With r2SCAN+rVV10 with HSE06 band edges, we obtain for the Se_{Te} defect in monoclinic Al2 Cu2 Se1 Te3 [C2] (Wyckoff position 4c at (0.25, 0.74, 0.76), growth conditions giving the defect its lowest formation energy) a defect formation energy at mid-gap of 0.05 eV.

With r2SCAN+rVV10 with HSE06 band edges, we obtain for the Al_{Sn} defect in monoclinic Se6 Sn2 Te1 [C2/m] (under the most favorable growth conditions for the defect) a defect formation energy at mid-gap of 0.21 eV.

With r2SCAN with HSE06 band edges, we obtain for the Hᵢ defect in monoclinic Cd1 Cu2 S3 Se1 Si1 [Cm] (under the most favorable growth conditions for the defect) (remark: further charges may be stable) a defect formation energy at mid-gap of 1.85 eV.

Calculations on the O_{F} defect in monoclinic zirconium tetrafluoride (ZrF₄) [P2₁/c] (Wyckoff 4e, fractional coordinates (0.01, 0.04, 0.71), defect formation energy minimized over allowed chemical potentials) with r2SCAN with HSE06 band edges yield a defect formation energy at mid-gap of 1.42 eV.

With r2SCAN+rVV10 with HSE06 band edges, we obtain for the Se_{Zn} defect in tetragonal Cd1 Se4 Zn3 [P4̄m2] (1d position, fractional coordinates 0, 0, 0.5, optimal growth conditions for forming this defect) a defect formation energy at mid-gap of 1.70 eV.

Calculations on the F_{S} defect in rhombohedral Cd4 S5 Zn1 [R3m] (lattice site 3a (0 0 0.65), growth environment most favourable for its incorporation) with r2SCAN with HSE06 band edges (remark: further charges may be stable) yield a defect formation energy at mid-gap of 0.37 eV.

With r2SCAN with HSE06 band edges, we obtain for the Mg_{In} defect in monoclinic In5 Rb1 S8 [C2/m] (2d position, fractional coordinates 0, 0.5, 0.5, optimal growth conditions for forming this defect) a defect formation energy at mid-gap of 0.57 eV.

With r2SCAN with HSE06 band edges, we obtain for the Cu_{Ag} defect in orthorhombic Ag1 Cu2 P1 S4 [Pmn2₁] (under the most favorable growth conditions for the defect) (remark: further charges may be stable) a defect formation energy at mid-gap of 0.16 eV.

Calculations on interstitial O in cubic Ag2O [Pn-3m] (in equilibrium with the phases into which the crystal would decompose) with r2SCAN with HSE06 band edges yield a defect formation energy at mid-gap of 1.08 eV.

With r2SCAN with HSE06 band edges, we obtain for the Ga_{C} defect in 4H-silicon carbide [P6₃mc] (Wyckoff 2b, x = 1/3, y = 2/3, z = 0.44, at the chemical potential limit most favourable to the defect) (remark: further charges may be stable) a defect formation energy at mid-gap of 6.02 eV.

Calculations on the V_{Cu} defect in tetragonal Be1 Cu2 S4 Sn1 [I4̄2m] (under the most favorable growth conditions for the defect) with r2SCAN with HSE06 band edges yield a defect formation energy at mid-gap of 0.48 eV.

With r2SCAN+rVV10 with HSE06 band edges, we obtain for the O_{P} defect in orthorhombic Al1 P3 Sr3 [Cmce] (Wyckoff position 8f (0, 0.21, 0.4), at the chemical potential limit most favorable to the defect) (remark: further charges may be stable) a defect formation energy at mid-gap of 0.66 eV.

With r2SCAN with HSE06 band edges, we obtain for Li on Ta's site in beta-Li3TaO4 [C2/c] (in the growth that favours it most) a defect formation energy at mid-gap of 1.98 eV.

Calculations on the F_{S} defect in monoclinic Cu2 Hg1 S3 Si1 Te1 [Cm] (4b position, fractional coordinates 0.35, 0.28, 0.21, optimal growth conditions for forming the defect) with r2SCAN with HSE06 band edges (remark: further charges may be stable) yield a defect formation energy at mid-gap of 0.69 eV.

Calculations on the Teᵢ defect in tetragonal S1 Sr3 Te2 [I4/mmm] (under the most favorable growth conditions for the defect) with r2SCAN+rVV10 with HSE06 band edges (remark: further charges may be stable) yield a defect formation energy at mid-gap of 0.36 eV.

Calculations on the S_{Cl} defect in orthorhombic Cl1 O3 Se1 Sm1 [Pnma] (in equilibrium with the host's decomposition products) with r2SCAN with HSE06 band edges yield a defect formation energy at mid-gap of 3.94 eV.